formula  space group  functional  relative contribution of polar optical phonons to hole scattering in the pure crystal at 600 K [%]  p-type power factor anisotropy at 600 K (AMSET, best-axis peak over worst-axis value at the same doping)  AMSET best-axis power factor S²σ at optimal hole doping at 600 K [μW/(cm K²)]  σ (p = 10¹⁹ cm⁻³, 600 K, AMSET) [S/cm]  AMSET carrier mobility at a p-type doping level of 10¹⁹ cm⁻³ and T = 600 K [cm²/Vs]
bismuth disulfide  C2/m, monoclinic  AMSET without the carriers' screening of phonons (r2SCAN's bands fitted to HSE06's, with spin-orbit coupling)  97  5.6  27.2  28  17